Calculated properties

formula; space group; theory; result
Br₄CaSn; C2/m, #12; DFT-LDA; "unit cell volume (12 atoms) 368.1 Å³; volume per atom 30.68 Å³"
Co₄Ge₄Mg₃; I4/mmm, #139; DFT (r2SCAN); "unit cell volume 329.3 Å³; number of atoms in the cell 22"
LaTi₃; Cmmm, #65; BEEF-vdW; unit cell volume (8 atoms) 164.3 Å³
rock-salt scandium monoselenide; -; DFT-LDA; "volume of the conventional unit cell 153.1 Å³; number of formula units Z 4"
alpha-SnSe; Pnma; rev-vdW-DF2; "volume of the conventional unit cell 218.4 Å³; number of formula units Z 4"
ordered Mg₀.₅Hg₀.₅Se; I4̄2d, #122; PET-OMat-S (machine-learned potential); "volume of the unit cell 460.4 Å³; number of atoms in the cell 16; volume per atom 28.77 Å³"
BiNdO₄; C2/c, #15; DFT (r2SCAN); unit cell volume (Z = 4) 342.0 Å³
ZrNbTa2Ge2; P4mm; DFT (PBEsol); "unit-cell volume 105.3 Å³; number of formula units Z 1"
ordered W₀.₈₁₂₅Mo₀.₁₈₇₅; Amm2, #38; DFT (r2SCAN); "conventional cell volume 507.5 Å³; number of atoms in the cell 32"
PdCu8; I4/mmm; GFN1-xTB (tight binding); "unit-cell volume 250.1 Å³; number of formula units Z 2"
Pb₈S₃SeTe₄; R3̄m, #166; rev-vdW-DF2; "unit-cell volume (hexagonal axes) 1536 Å³; number of formula units Z 3"
Al₉Mn₃Sr; C2/m, #12; DFT (r2SCAN); unit-cell volume (Z = 2) 431.9 Å³